First-principles data

Q: What does PBEsol give for ErAG (erbium aluminum garnet)?
A: The unit cell volume is 1694 Å³, the number of formula units Z is 8 and the volume per atom is 10.59 Å³.

Q: What does r2SCAN give for MoIrAl3 (Pnma, no. 62)?
A: The unit-cell volume (20 atoms) is 289.0 Å³ and the volume per atom is 14.45 Å³.